First-principles data

DFT-HSE06 predicts that Cu2HgSiSeS2Te [Cm, no. 8] (+3% strain along [001], no Poisson relaxation) has a mean distance to the nearest neighbour of 2.334 Å, a shortest distance from S to its first shell of neighbours of 2.155 Å and a longest distance from S to its first shell of neighbours of 2.374 Å.

r²SCAN+rVV10 with HSE06 band edges gives the Al3Sc (111)/AlN (11−20) interface an electron barrier of 2.41 eV.

r²SCAN+rVV10 predicts that MgGa2Te4 [P-42m, no. 111] has a rms displacement along one axis at 0 K (Mg) of 0.061 Å, a rms displacement along one axis at 0 K (Ga) of 0.047 Å and a rms displacement along one axis at 0 K (Te) of 0.042 Å.

DFT-PBEsol gives AgCNSe [Pnnm, no. 58] (+2.4% biaxial strain in (010), no Poisson relaxation) a mean electron mass of 0.43 m_e.

DFT-r2SCAN gives YbPtGa [Pnma, no. 62] an interband ε2 (3 eV) of 8.9 and an interband ε2 (5 eV) of 6.0.

DFT-r2SCAN gives Na4CeIn3S8 [R-3m, no. 166] a resistivity times mean free path along worst axis of 683 ×10⁻¹⁶ Ω m² and a spin polarisation of current of 14 %.

HSE06 + SOC gives n-type carriers in Ca(AsF6)2 [P-4m2, no. 115] a Seebeck coefficient at 300 K (doping 1e+18 per cm³) of -462 μV/K, a Seebeck coefficient at 300 K (doping 1e+19 per cm³) of -267 μV/K, a Seebeck coefficient at 300 K (doping 1e+20 per cm³) of -102 μV/K and a Seebeck coefficient at 300 K (doping 1e+21 per cm³) of -24 μV/K.

r²SCAN+rVV10 predicts that LiYIn2Cl6 [P2_1/c, no. 14] has a field gradient Vzz (In) of 1.60 ×10²¹ V/m², a field gradient's asymmetry (In) of 0.75, a quadrupole coupling size (In) of 29.9 MHz and a highest NQR line (In) of 4.74 MHz.

DFT-r2SCAN gives Na3MnCr2S6 [C2/m, no. 12] a net moment of 0.83 μB/atom.

DFT-r2SCAN gives Ga substituting for Al (site 1 of 2) in D022 VAl3 [I4/mmm] (1 in 27) a density of states within about 0.4 eV of the Fermi level of 0.246 states/eV per atom.

r²SCAN+rVV10 predicts that an Al-on-Ge substitution (Al_Ge) in Na2Ga2GeSe6 [Fdd2, no. 43] (1 of 4 replaced) has a substitution energy of -0.68 eV.

r²SCAN + SOC predicts that HfVSe4 [C2/m] has an orbital moments (spins along b, Hf) of -0.002 μB and an orbital moments (spins along b, V) of -0.019 μB.

DFT-r2SCAN predicts that NdCoSi3 [I4mm] has a volume of 16.2 Å³/atom.

r²SCAN + SOC gives valence-band holes in SnSiP3 [Pnma, no. 62] (remark: The undoped crystal's own electrons and holes change the coefficient by 10 μV/K or more up to 10²¹ per cm³ at 300 K, up to 10²¹ at 600 K and up to 10²¹ at 900 K, and the second set's often at heavier doping and lower temperature too. Those values, of which some even have their sign reversed, hang on the overlap, and on giving electrons and holes the same relaxation time. r2SCAN can close a real gap. HSE06 gives these bands no gap) a Seebeck coefficient at 900 K (doping 1e+18 per cm³) of -4 μV/K, a Seebeck coefficient at 900 K (doping 1e+19 per cm³) of -4 μV/K, a Seebeck coefficient at 900 K (doping 1e+20 per cm³) of -4 μV/K and a Seebeck coefficient at 900 K (doping 1e+21 per cm³) of -6 μV/K.

r²SCAN+rVV10 predicts that SrAu3Bi3 [P6_3/m, no. 176] has a shear modulus of 17.1 GPa, a Young's modulus of 46.5 GPa, a Poisson ratio of 0.36, a density of 11.5 g/cm³, a hydrostatic bulk modulus of 53.3 GPa and a universal anisotropy index of 0.45.

r²SCAN+U gives SrCo2(AsO4)2 [P-1, no. 2] a density of 4.81 g/cm³ and an energy above competing phases of -10 meV/atom.

HSE06+D3(BJ) gives Mg3AlGaSe6 [R3m] (+3% uniaxial strain along [1-100], other dimensions held) a computed band gap of 0.47 eV.

r²SCAN+rVV10 gives C9H12BIO5 [P-1, no. 2] an elastic constant (C11) of 29.3 GPa, an elastic constant (C12) of 8.8 GPa, an elastic constant (C13) of 9.8 GPa, an elastic constant (C22) of 24.0 GPa, an elastic constant (C23) of 14.8 GPa and an elastic constant (C33) of 30.0 GPa.

DFT-r2SCAN predicts that SrHgO2 [R-3m, no. 166] has a gap slope with pressure of 32.9 meV/GPa, a computed gap slope with log volume of -1.86 eV, a computed least direct gap slope with log volume of 1.48 eV and a hydrostatic bulk modulus of 56.5 GPa.

r²SCAN+rVV10 predicts that SrHgTc2O8 [P-3m1, no. 164] has a field gradient Vzz (Sr) of 2.45 ×10²¹ V/m², a field gradient's asymmetry (Sr) of 0.00, a quadrupole coupling size (Sr) of 18.1 MHz and a highest NQR line (Sr) of 3.01 MHz.

DFT-r2SCAN gives Mg3Zn4Se7 [R3m] a hole mass (harmonic mean over directions) of 0.447 m_e.

DFT-HSE06 predicts that Ti3ReNi2 [P4/mmm, no. 123] has a computed band gap of 0.00 eV.

SG4 predicts that a neutral Y vacancy in Mg2Y2Cu [C2/c] (30-atom cell) has a density of states within about 0.4 eV of the Fermi level of 0.876 states/eV per atom.

r²SCAN+rVV10 gives the (211) face of cuprite Cu2O (remark: may be polar) a surface energy of 1.31 J/m2.